Computed values

Within r²SCAN+rVV10, triclinic CuSn3As5 (space group P1) is found to have a unit-cell volume (Z = 8) of 1849 Å³.